[DFT (r2SCAN)] FeRhIrGa [F-43m]: net magnetization = 1.2 μB per atom
[HSE06+D3] Pd3P4S2 [P2_1/c]: net magnetization = 0.0 μB per atom
[DFT (r2SCAN)] CuFeCr4Se4S4 [F-43m]: net magnetization = 0.5 μB per atom
[r2SCAN+D3] layered perovskite Sr2RuO4 [I4/mmm]: net magnetization = 0.3 μB per atom